Simulation summary

VAu₂ (No. 63) by BEEF-vdW, with its ensemble's spread → formation energy per atom 0.00 eV/atom
La₂Pd₃AuAl₄ (No. 115) by DFT-r2SCAN → N_5d(EF) of La in states/(eV·La atom) 1.13, N_4f(EF) of La in states/(eV·La atom) 0.098, N_4d(EF) of Pd in states/(eV·Pd atom) 0.23, N_5d(EF) of Au in states/(eV·Au atom) 0.12, N_3p(EF) of Al in states/(eV·Al atom) 0.73